Computed values

- tetragonal La2TiPd4Sb3 [P-4m2]: r2SCAN formation energy -0.93 eV per atom